With r2SCANh, we obtain for Cu5InSi2Se8 [P1] a volume of the conventional unit cell of 1041 Å³ and a number of atoms in the cell of 48.